First-principles data

With HSE06+BSE, we obtain for Sr3Fe3Si2NbO14 [P321] (spins parallel) a binding energy of the lowest Q = 0 exciton of 1.312 eV, an E_opt (first bright exciton) of 3.697 eV and a n(589 nm) with excitonic effects of 1.959.

With HSE06+BSE, we obtain for C2H5AsO2 [P1] (at 4 GPa) a binding energy of the lowest Q = 0 exciton of 2.325 eV, an E_opt (first bright exciton) of 4.513 eV and a n(589 nm) with excitonic effects of 1.989.

Calculations on BN [Fmm2] with G0W0+BSE yield a binding energy of the lowest Q = 0 exciton of 0.739 eV, an E_opt (first bright exciton) of 5.894 eV and a n(589 nm) with excitonic effects of 2.091. In experiments on BN (cubic, F-43m), the refractive index is 2.097 (at 712.5 nm, 300 K). In experiments on BN (hexagonal, P63/mmc), the exciton binding energy is 130 meV.

With HSE06+BSE, we obtain for PNO [P32] a binding energy of the lowest Q = 0 exciton of 1.453 eV, an E_opt (first bright exciton) of 6.010 eV and a n(589 nm) with excitonic effects of 1.862.

With HSE06+BSE, we obtain for Rb2AgYF6 [Fm-3m] a binding energy of the lowest Q = 0 exciton of 2.816 eV.

With HSE06+BSE, we obtain for LiO [P42/mnm] (at 12 GPa) a binding energy of the lowest Q = 0 exciton of 3.574 eV and an E_opt (first bright exciton) of 4.930 eV.

Calculations on the (110) facet of ordered PbS0.5Se0.5 [I41/amd] (4.2 Å film) with HSE06+BSE yield a binding energy of the lowest Q = 0 exciton of 0.905 eV and an E_opt (first bright exciton) of 1.776 eV.

With HSE06+BSE, we obtain for Y6WO12 [R-3] (+2% uniaxial strain along [0001]) a binding energy of the lowest Q = 0 exciton of 1.126 eV, an E_opt (first bright exciton) of 4.078 eV and a n(589 nm) with excitonic effects of 2.156.

Calculations on monoclinic AlNbO4 (+1.5% shear strain between [100] and [010]) with HSE06+BSE yield a binding energy of the lowest Q = 0 exciton of 1.104 eV, an E_opt (first bright exciton) of 4.531 eV and a n(589 nm) with excitonic effects of 2.075.